First-principles data

Calculations on Cd2AsBr in I-42d with r2SCAN-L yield a cell volume V (16 atoms) of 505.9 Å³ and a volume per atom of 31.62 Å³.

Calculations on MoMn₃Se₄ in No. 215 with MACE-MPA-0 (machine-learned potential) yield a cell volume V of 183.0 Å³, a number of atoms in the cell of 8 and a volume per atom of 22.88 Å³.

With PET-OMAD-S (machine-learned potential), we obtain for CdP₂ in No. 33 a cell volume V (Z = 4) of 274.0 Å³.

Calculations on AlSb in F-43m with PBEsol+D3(BJ) yield a cell volume V (Z = 4) of 227.8 Å³.

Calculations on In2Al3Sb5 in I-4m2 with DFT-HSE06 yield a cell volume V of 629.8 Å³, a number of formula units Z of 2 and a volume per atom of 31.49 Å³.

Calculations on Mg₆Ag₂Pd in No. 164 with DFT-PBEsol yield a cell volume V of 165.8 Å³ and a number of formula units Z of 1.

With SevenNet-l3i5 (machine-learned potential), we obtain for Mg₅ZnS₆ in No. 146 a cell volume V (hexagonal axes, 36 atoms) of 815.6 Å³ and a volume per atom of 22.66 Å³.

With DFT (LDA), we obtain for wurtzite BAs a cell volume V of 53.43 Å³, a number of atoms in the cell of 4 and a volume per atom of 13.36 Å³.

With DFT-r2SCAN, we obtain for Ta₄Nb₂C₅ in No. 12 a cell volume V (Z = 2) of 264.9 Å³.

With r2SCAN+D3(BJ)-ATM, we obtain for C₆H₈FNTe₂ in No. 76 a cell volume V of 841.4 Å³ and a number of formula units Z of 4.

With MACE-MPA-0 (machine-learned potential), we obtain for Hf3SnO8 in Amm2 a cell volume V (Z = 2) of 273.7 Å³ and a volume per atom of 11.41 Å³.

Calculations on Ti₂Au₃ in No. 63 with PET-OMat-S (machine-learned potential) yield a cell volume V of 343.6 Å³ and a number of formula units Z of 4.